First-principles data

ZrMnAs (Pnma) by r2SCAN+rVV10 → volume of the unit cell 196.3 Å³, number of formula units Z 4
PbGe (No. 216) by PBE → cell volume V (Z = 4) 265.6 Å³
Ruddlesden-Popper dibarium stannate (No. 139) by r2SCAN+rVV10 → cell volume 227.5 Å³, number of atoms in the cell 14
FeBeB (No. 63) by r2SCAN → unit cell volume (Z = 4) 95.88 Å³
elemental selenium (No. 152) by r2SCAN+D3(BJ) (remark: doubtful: it relaxed to a cell whose proportions differ from the given one's by over 8%) → cell volume V (3 atoms) 81.34 Å³
La4BiSbAsTe (No. 2) by PBEsol → unit cell volume (Z = 2) 518.8 Å³
sodium uranate(V) (No. 221) by SevenNet-l3i5 (machine-learned potential) → unit cell volume (5 atoms) 78.76 Å³
W2GaP (P4mm) by r2SCAN+rVV10 → volume of the conventional unit cell 57.76 Å³, number of atoms in the cell 4